Computed values

| Crystal | Space group | Theory | Conventional cell volume [Å³] | Number of formula units Z |
|---|---|---|---|---|
| AgCu2InNi2 | #187 | DFT (r2SCAN) | 82.48 | 1 |